Crystal, Symmetry, Case, Theory, Remark, Result
BaScMg₄, "F4̄3m, cubic", -, r²SCAN, -, nearest neighbours (Mg–Mg) 3.06 Å; nearest neighbours (Sc–Mg) 3.63 Å; nearest neighbours (Ba–Mg) 3.64 Å
Er₃GaO, "Pm3̄m, cubic", -, GGA-PBEsol, -, density of states within about 0.2 eV of the Fermi level 2.442 states/eV per atom; spin polarisation near the Fermi level -92.72 %; largest spin moment on one atom 2.405 μB
MgNi₄Ga₈, "I4/mmm, tetragonal", -, r²SCAN, -, colour CIELAB (L*) 79; colour CIELAB (a*) 2; colour CIELAB (b*) 2; colour CIELAB (C*) 3
monoclinic Sc₂Si₂O₇(010)/cubic CdTe(110), -, -, r²SCAN+rVV10, -, work of separation 0.561 J/m²; shortest distance across 2.32 Å; interface dipole -1.58 eV
HfGe₂ contact to ZnO(0001̄), -, -, r²SCAN, -, interface energy -3.30 J/m²
AuCr2Se4, Fd-3m, -, r²SCAN, -, mean on site force constant (Au) 73 N/m; mean on site force constant (Cr) 143 N/m; mean on site force constant (Se) 127 N/m
Cs2CuMnCl6, P4/nmm, at 300 K, r²SCAN+U+rVV10, -, cubic forces at classical thermal displacements percent of harmonic 26; four phonon percent of heat carrying phonons scattering 17; tunnelling percent of conductivity 19
ZrRuIrGa, "F4̄3m, cubic", -, r²SCAN, -, mean on site force constant (Zr) 250 N/m; mean on site force constant (Ru) 193 N/m; mean on site force constant (Ir) 202 N/m; mean on site force constant (Ga) 120 N/m
Na2CuAuTe2, P-6m2, -, HSE, -, theoretical least direct gap 0.16 eV; theoretical band gap with spin-orbit coupling 0.00 eV
Ba₂CuAmO₆, "I4/m, tetragonal", -, r²SCAN+U, -, volume 15 Å³/atom
AgInGeSe4, I-4, -, r²SCAN+rVV10, -, rms displacement along one axis at 298 K (Ag) 0.173 Å; rms displacement along one axis at 298 K (In) 0.127 Å; rms displacement along one axis at 298 K (Ge) 0.119 Å; rms displacement along one axis at 298 K (Se) 0.131 Å
Ca₃Ga₂P₄, "C2/c, monoclinic", -, r²SCAN, -, volume 22 Å³/atom
Ca2LaScS4, P2/m, -, r²SCAN, -, colour CIELAB (L*) 38; colour CIELAB (a*) 2; colour CIELAB (b*) 5; colour CIELAB (C*) 6
CsRb₂Tl₃F₆, "C2/m, monoclinic", -, r²SCAN, -, mean Bader basin volume (Cs) 34.2 Å³; mean Bader basin volume (Rb) 25.5 Å³; mean Bader basin volume (Tl) 29.9 Å³; mean Bader basin volume (F) 16.6 Å³
SrZn₂Al₄, "Cmmm, orthorhombic", -, r²SCAN, "metallic, and in good metals electrons carry most of the heat", bulk over shear modulus 2.13; longitudinal sound speed 5.17 km/s; transverse sound speed 2.78 km/s; mean sound speed 3.10 km/s; Debye temperature 345 K; minimum lattice thermal conductivity 0.83 W/(m K)
Cu(NO3)2, P-1, -, r²SCAN+rVV10, -, vibrational free energy (50 K) 105 meV/atom; vibrational free energy (100 K) 103 meV/atom; vibrational free energy (200 K) 94 meV/atom; vibrational free energy (298 K) 80 meV/atom; vibrational free energy (1000 K) -142 meV/atom
NiRhCu, "P2₁/m, monoclinic", -, r²SCAN, -, field gradient Vzz (Ni) -2.32 ×10²¹ V/m²; field gradient's asymmetry (Ni) 0.61; quadrupole coupling size (Ni) 9.11 MHz; highest NQR line (Ni) 4.82 MHz; field gradient Vzz (Rh) -1.91 ×10²¹ V/m²; field gradient's asymmetry (Rh) 0.16
defect spinel Zn₂Ti₃O₈, -, -, r²SCAN, -, electron Frohlich coupling 2.10; electron polaron binding 165 meV; electron polaron mass 1.4 m_e; hole Frohlich coupling 4.60; hole polaron binding 376 meV
CrTa₂O₅N, "Cm, monoclinic", -, r²SCAN+U, -, largest spin moment within a sphere 2.45 μB
beta-germanium diselenide, "P2₁/c, monoclinic", germanium self-interstitial (Geᵢ), r²SCAN+rVV10 with HSE06 band edges, further charges may be stable, zero phonon line (hole capture at charge +1) 1.23 eV; relaxation energy (hole capture at charge +1) 0.40 eV; mean phonon energy (hole capture at charge +1) 18 meV; classical barrier to nonradiative capture (hole capture at charge +1) 0.43 eV; emission peak if radiative (hole capture at charge +1) 0.83 eV; emission width at 300 K (hole capture at charge +1) 0.35 eV
C4H6N4O3S2, P-1, -, HSEsol, doubtful, hole mass (harmonic mean over directions) 6.691 m_e
C₅H₆AgClN₄O₆, "P1̄, triclinic", -, r²SCAN+rVV10 shifted to the HSE06 gap, -, onset of direct absorption at 1 per μm 4.11 eV; theoretical onset above band gap 0.11 eV; onset of direct absorption at 10 per μm 4.92 eV; direct absorption at 589 nm 0.00 per μm; efficiency of an ideal solar cell 0.5 μm thick by direct absorption 0.0 %
Y₂AgGa₃, "P3m1, trigonal", -, r²SCAN, -, nearest neighbours (Ag–Ga) 2.62 Å; nearest neighbours (Ga–Ga) 2.67 Å; nearest neighbours (Y–Ag) 2.99 Å; nearest neighbours (Y–Ga) 2.99 Å
NaSr₂IO₆, "P2₁/c, monoclinic", p-type transport, HSE06 + spin-orbit coupling, "The holes are so heavy that they may hop rather than move in bands, which the calculation assumes", Seebeck coefficient at 300 K (doping 1e+18 per cm³) 770 μV/K; Seebeck coefficient at 300 K (doping 1e+19 per cm³) 571 μV/K; Seebeck coefficient at 300 K (doping 1e+20 per cm³) 374 μV/K; Seebeck coefficient at 300 K (doping 1e+21 per cm³) 182 μV/K